First-principles data

We ran r2SCAN on the (110) surface of Mg2Ti3O8 (C2/m) (ending in O over O and MgTi) and found that its shift of the outer O atoms toward the vacuum, relative to the slab midplane is 0.06 angstrom.
When the Ba1 O5 Sr2 Ti1 (100) surface (Immm) (outermost layer Ba1 O5 Sr2 Ti1, subsurface Ba1 O5 Sr2 Ti1) is calculated with r2SCAN, the shift of the outer Ti atoms toward the vacuum, relative to the slab midplane is -0.18 angstrom, the shift of the outer Sr atoms toward the vacuum, relative to the slab midplane is 0.06 angstrom and the shift of the outer Ba atoms toward the vacuum, relative to the slab midplane is -0.35 angstrom.
When the Ag1 In1 O8 W2 (010) surface (P2/c) (outermost layer 4 O, subsurface AgIn) is calculated with r2SCAN, the shift of the outer O atoms toward the vacuum, relative to the slab midplane is 0.01 angstrom.
When the Ba2 Cl7 Gd1 (010) surface (P2₁/c) (outermost layer Cl, subsurface Ba) is calculated with r²SCAN+rVV10, the shift of the outer Cl atoms toward the vacuum, relative to the slab midplane is -0.03 angstrom.
We ran r2SCAN on the Ag1 C2 O6 Y1 (221̄) surface (C2/c) (outermost layer O, subsurface O and 2 O) and found that its shift of the outer O atoms toward the vacuum, relative to the slab midplane is 0.01 angstrom.
When the Cd4 S2 Se1 Te1 (102) surface (I4̄2m) (outermost layer Cd, subsurface Cd₂TeSeS₂) is calculated with r²SCAN+rVV10, the shift of the outer Cd atoms toward the vacuum, relative to the slab midplane is -0.57 angstrom.
We ran r²SCAN+rVV10 on the (101) surface of Ba2Bi (I4/mmm) (ending in half a plane of Ba over Ba and Bi) and found that its shift of the outer Ba atoms toward the vacuum, relative to the slab midplane is 0.38 angstrom.
When the 6H-ZnSe (112̄0) surface (P6₃mc) (outermost layer ZnSe, subsurface ZnSe) is calculated with r2SCAN, the shift of the outer Zn atoms toward the vacuum, relative to the slab midplane is -0.49 angstrom and the shift of the outer Se atoms toward the vacuum, relative to the slab midplane is 0.15 angstrom.
We ran r2SCAN on the y-Y₂Si₂O₇ (011) surface (outermost layer O, subsurface O) and found that its shift of the outer O atoms toward the vacuum, relative to the slab midplane is -0.12 angstrom.
We ran r2SCAN on the hcp Hf (101̄1) surface (outermost layer Hf, subsurface Hf) and found that its shift of the outer Hf atoms toward the vacuum, relative to the slab midplane is -0.09 angstrom.
When the (100) surface of Ba3Zr2O7 (I4/mmm) (ending in Ba3Zr2O7 over Ba3Zr2O7) is calculated with r2SCAN, the shift of the outer Ba atoms toward the vacuum, relative to the slab midplane is -0.15 angstrom and the shift of the outer Zr atoms toward the vacuum, relative to the slab midplane is -0.13 angstrom.
When the Al5 Rh4 Ru1 (110) surface (P4/mmm) (outermost layer Al5 Rh4 Ru1, subsurface Al5 Rh4 Ru1) is calculated with r2SCAN, the shift of the outer Ru atoms toward the vacuum, relative to the slab midplane is 0.03 angstrom, the shift of the outer Rh atoms toward the vacuum, relative to the slab midplane is -0.10 angstrom and the shift of the outer Al atoms toward the vacuum, relative to the slab midplane is 0.02 angstrom.
We ran r²SCAN+U on the Mn1 O8 Sb2 Ti1 (100) surface (Cmmm) (outermost layer 2 O, subsurface MnTiSb₂O₄) and found that its shift of the outer O atoms toward the vacuum, relative to the slab midplane is -0.17 angstrom.
We ran r²SCAN+rVV10 on the As2 Ba1 In2 (101̄) surface (P2/m) (outermost layer a half layer of Ba, subsurface Ba) and found that its shift of the outer Ba atoms toward the vacuum, relative to the slab midplane is -0.20 angstrom.
When the C6 Ta1 Ti5 (101̄) surface (C2/m) (outermost layer C6 Ta1 Ti5, subsurface C6 Ta1 Ti5) is calculated with r2SCAN, the shift of the outer C atoms toward the vacuum, relative to the slab midplane is 0.02 angstrom, the shift of the outer Ti atoms toward the vacuum, relative to the slab midplane is -0.09 angstrom and the shift of the outer Ta atoms toward the vacuum, relative to the slab midplane is -0.11 angstrom.
When the Cd2 P1 Sb3 Sn2 (001) surface (C2) (outermost layer a half layer of Sb, subsurface Cd) is calculated with r²SCAN+rVV10, the shift of the outer Sb atoms toward the vacuum, relative to the slab midplane is -0.18 angstrom.
When the F6 Ge1 Zn1 (011̄2) surface (R3̄) (outermost layer F, subsurface 2 F) is calculated with r2SCAN, the shift of the outer F atoms toward the vacuum, relative to the slab midplane is 0.06 angstrom.
We ran r2SCAN on the Nb3 Rh1 (110) surface (Pm3̄n) (outermost layer a half layer of Nb, subsurface Nb and Rh) and found that its shift of the outer Nb atoms toward the vacuum, relative to the slab midplane is -0.28 angstrom.
We ran r2SCAN on the La1 N3 Nb2 (010) surface (Immm) (outermost layer La1 N3 Nb2, subsurface La1 N3 Nb2) and found that its shift of the outer Nb atoms toward the vacuum, relative to the slab midplane is -0.15 angstrom and its shift of the outer La atoms toward the vacuum, relative to the slab midplane is -0.13 angstrom.
When the (103) surface of Ba2PdO2F2 (I4/mmm) (ending in half a plane of O over F) is calculated with r2SCAN, the shift of the outer O atoms toward the vacuum, relative to the slab midplane is -0.46 angstrom.
We ran r2SCAN on the (001) surface of Ag2PO3F (C2/c) (ending in half a plane of Ag over F) and found that its shift of the outer Ag atoms toward the vacuum, relative to the slab midplane is -1.12 angstrom.
When the B1 Co6 Ti2 (110) surface (Fm3̄m) (outermost layer 2 Co, subsurface Ti₂Co₂B) is calculated with r2SCAN, the shift of the outer Co atoms toward the vacuum, relative to the slab midplane is -0.15 angstrom.
When the Ag1 In1 Te2 (001) surface (I4̄2d) (outermost layer a half layer of Te, subsurface AgIn) is calculated with r²SCAN+rVV10, the shift of the outer Te atoms toward the vacuum, relative to the slab midplane is 0.01 angstrom.
We ran r2SCAN on the InAsO₄·H₂O (001) surface (P1̄) (outermost layer O, subsurface O and InH) and found that its shift of the outer O atoms toward the vacuum, relative to the slab midplane is -0.09 angstrom.